DFT results

Li₃BS₃ (#62), Cr_{Li}, site 8d at 0.17 0.51 0.6 by DD-RSH-CAM -> transition level above valence band (+2/+1) 0.69 eV, transition level below conduction band (+2/+1) 4.77 eV, transition level above valence band (+1/0) 3.33 eV, transition level below conduction band (+1/0) 2.13 eV, transition level above valence band (0/-1) 4.95 eV, transition level below conduction band (0/-1) 0.50 eV
A-type La₂O₃, Zr_{La} by hybrid DFT (HSE06) -> transition level above valence band (+1/-1) 4.78 eV, transition level below conduction band (+1/-1) 0.52 eV
Ga₂Te₃ (#9), Sn_{Ga}, site 4a at 0.03 0.25 0.5 by hybrid DFT (HSE06) (remark: further charges may be stable) -> transition level above valence band (+1/-1) 0.86 eV, transition level below conduction band (+1/-1) 0.48 eV
witherite (BaCO₃), Na_{Ba} by hybrid DFT (HSE06) (remark: further charges may be stable) -> transition level above valence band (0/-1) 0.69 eV, transition level below conduction band (0/-1) 5.58 eV
WSeS (P-3m1), interstitial H by DD-RSH-CAM -> transition level above valence band (+1/0) 1.09 eV, transition level below conduction band (+1/0) 0.31 eV, transition level above valence band (0/-1) 1.25 eV, transition level below conduction band (0/-1) 0.15 eV
ordered GaAs₀.₇₅P₀.₂₅ (#215), Si_{Ga} by r2SCAN with HSE06 band edges -> transition level above valence band (+1/0) 1.66 eV, transition level below conduction band (+1/0) 0.01 eV
chalcopyrite CdSiAs₂ (#122), In_{Cd} by r2SCAN with HSE06 band edges (remark: further charges may be stable) -> transition level above valence band (+1/0) 1.42 eV, transition level below conduction band (+1/0) 0.01 eV
C₁₀H₁₂CdN₄O₄ (#2), F_{O}, site 2i at 0.13 0.29 0.89 by hybrid DFT (HSE06) (remark: further charges may be stable) -> transition level above valence band (+1/-1) 3.29 eV, transition level below conduction band (+1/-1) 1.64 eV
Ba₂ZnBi₂ (#72), V_{Bi} by hybrid DFT (HSE06) (remark: further charges may be stable) -> transition level above valence band (+1/0) 0.53 eV, transition level below conduction band (+1/0) 0.02 eV
Mg2ZnSeS2 (Cmc21), S vacancy by r2SCAN with HSE06 band edges -> transition level above valence band (+2/0) 1.90 eV, transition level below conduction band (+2/0) 1.91 eV, transition level above valence band (0/-1) 3.70 eV, transition level below conduction band (0/-1) 0.11 eV
Nb₂PS₁₀ (#18), Br_{S}, site 4c at 0.19 0.72 0.07 by DD-RSH-CAM (remark: further charges may be stable) -> transition level above valence band (+1/-1) 1.11 eV, transition level below conduction band (+1/-1) 1.90 eV
MgSi₂B₁₂ (#62), V_{Si}, site 4c at 0.08 0.25 0.87 by hybrid DFT (HSE06) -> transition level above valence band (+2/0) 0.55 eV, transition level below conduction band (+2/0) 2.09 eV, transition level above valence band (0/-1) 1.17 eV, transition level below conduction band (0/-1) 1.47 eV, transition level above valence band (-1/-2) 1.79 eV, transition level below conduction band (-1/-2) 0.84 eV
BaSi₇N₁₀ (#7), O_{N}, site 2a at 0.22 0.16 0.34 by hybrid DFT (HSE06) -> transition level above valence band (+1/-1) 4.23 eV, transition level below conduction band (+1/-1) 1.04 eV
Sc₁₁Nb₃O₂₄ (#1), Scᵢ by hybrid DFT (HSE06) (remark: further charges may be stable) -> transition level above valence band (+3/+2) 3.61 eV, transition level below conduction band (+3/+2) 1.19 eV, transition level above valence band (+2/+1) 4.36 eV, transition level below conduction band (+2/+1) 0.44 eV
α-quartz SiO₂ (#154), Znᵢ by r2SCAN with HSE06 band edges (remark: further charges may be stable) -> transition level above valence band (+2/+1) 4.55 eV, transition level below conduction band (+2/+1) 3.23 eV, transition level above valence band (+1/0) 4.81 eV, transition level below conduction band (+1/0) 2.97 eV
Cu2InAlS4 (I-42m), Cu vacancy by r2SCAN with HSE06 band edges -> transition level above valence band (0/-1) 0.14 eV, transition level below conduction band (0/-1) 1.62 eV